Compound, Symmetry, Method, Result
Rh9Ta2Zn, No. 123, DFT-r2SCAN, unscreened Drude ħω_p 5.00 eV; lowest principal unscreened plasma frequency 4.14 eV; solar energy absorption of an opaque layer 34 %; light transmittance τv of a 10 nm layer 14 %; hyperbolic spectral bandwidth Δ(ħω) 0.00 eV; ⟨ε2^inter⟩ (800–2500 nm) 54
MoPt6In, P4/mmm, DFT-r2SCAN, unscreened Drude ħω_p 3.16 eV; lowest principal unscreened plasma frequency 2.47 eV; solar energy absorption of an opaque layer 37 %; light transmittance τv of a 10 nm layer 10 %; hyperbolic spectral bandwidth Δ(ħω) 0.00 eV; ⟨ε2^inter⟩ (800–2500 nm) 44
NbPt3Ta2, No. 51, DFT-r2SCAN, unscreened Drude ħω_p 4.83 eV; lowest principal unscreened plasma frequency 3.37 eV; lowest plasmon frequency 14.45 eV; −Re(ε)/Im(ε) at a wavelength of 633 nm 0.15; solar energy absorption of an opaque layer 37 %; light transmittance τv of a 10 nm layer 17 %
AgMnZr2, No. 123, DFT-r2SCAN, unscreened Drude ħω_p 4.95 eV; lowest plasmon frequency 13.77 eV; −Re(ε)/Im(ε) at a wavelength of 633 nm 0.33; solar energy absorption of an opaque layer 40 %; light transmittance τv of a 10 nm layer 26 %; hyperbolic spectral bandwidth Δ(ħω) 0.00 eV